Task: estimate the r2SCAN+rVV10 result for rocksalt ThN (space group Fm-3m, #225).
Answer: magnetic moment 0.00 μB/formula unit

Task: estimate the DFT (r2SCAN) result for GdCu2NiO6 (space group P-1) (remark: the magnetic order is undecided).
Answer: net moment 0.00 μB/formula unit

Task: estimate the vdW-DF-C09 result for Cs2TlMnF6 (space group Fm-3m, #225).
Answer: total spin moment 4.0 μB/formula unit

Task: estimate the DFT (r2SCAN) result for Ti4TaC4 (space group I4/m, #87).
Answer: magnetic moment 0.00 μB per formula unit

Q: What does DFT (r2SCAN) give for Sc3O4 (space group P-3, #147) (remark: the magnetic order is undecided)?
A: The total magnetic moment is 0.30 μB/formula unit.

Q: What does DFT (PBEsol) give for TaMn (space group Pm-3m, #221)?
A: The magnetic moment is 0.00 μB per formula unit.

Task: estimate the DFT (r2SCAN) result for Ca3Ag6As4S12 (space group R3).
Answer: magnetic moment 0.00 μB per formula unit

Q: What does DFT (r2SCAN) give for SrSn5 (space group Immm, #71)?
A: The net moment is 0.00 μB/formula unit.

Task: estimate the DFT (r2SCAN) result for ZrFeP (space group Pnma, #62).
Answer: net magnetic moment 0.00 μB/formula unit

Q: What does DFT (r2SCAN) give for Sr2NiIr2 (space group Immm, #71)?
A: The magnetic moment per formula unit is 0.00 μB.

Q: What does DFT (r2SCAN) give for Pb2MgO5 (space group Cmcm, #63)?
A: The magnetic moment per formula unit is 0.00 μB.

Task: estimate the DFT (r2SCAN) result for NbV6Ge4As2 (space group P6/mmm, #191).
Answer: total spin moment per formula unit 0.00 μB

Q: What does DFT (r2SCAN) give for Ru4Si3 (space group Pnma)?
A: The net moment per formula unit is 0.00 μB.

Task: estimate the DFT (LDA) result for NiCl2 (space group P42nm).
Answer: total spin moment 0.00 μB/formula unit

Task: estimate the r2SCAN+rVV10 result for Cs2TaOF5 (space group I4mm, #107).
Answer: net moment per formula unit 0.00 μB

Task: estimate the DFT (r2SCAN) result for Ti4Al (space group P21/m, #11).
Answer: total magnetic moment per formula unit 0.00 μB